Task: estimate the PBEsol result for Mo3Pt3Co2 (Pmm2).
Answer: ρ 14.69 g/cm³, average nearest-neighbor distance 2.609 Å, lattice constant a 2.690 Å, b-axis lattice constant 4.432 Å, unit-cell parameter c 9.398 Å and mean distance between the platinum site and the 12 closest atoms 2.718 Å

Task: estimate the vdW-DF3-opt2 result for HfMoGe (Pnma).
Answer: computed bandgap 0.00 eV

Task: estimate the a learned potential result for a-Si₀.₆₇Sr₀.₁₆Ta₀.₁Ti₀.₀₇O₁.₃₁N₀.₃₉.
Answer: mass density 3.514 g/cm³, atomic number density 70.731 atoms/nm³ and mean coordination number (CN) of cations 4.638

Q: What does r²SCAN+rVV10 give for titanium nitride bromide (P4/nmm)?
A: The ρ is 3.77 g/cm³, the E_compound − E_competing phases is 57 meV atom⁻¹ and the atomization energy per atom is 5.31 eV/atom.

Task: estimate the r²SCAN+rVV10 result for SrPb4Se5 (Immm).
Answer: computed bandgap 1.16 eV

Task: estimate the MACE-MPA-0 (machine-learned potential) result for Cu2FeSiSe4 (Pmn21) (remark: not the ground state).
Answer: atomic volume 21.6 Å3/atom

Q: What does r2SCAN give for Sc3RhPd2Ga3 (P-62m)?
A: The 450 nm reflectance is 46 %, the 550 nm reflectance is 53 %, the 633 nm reflectance is 50 % and the 650 nm reflectance is 50 %.

Q: What does PBEsol give for Ti2TaV3C4 (P-3m1)?
A: The net magnetization is 0.18 μB/atom.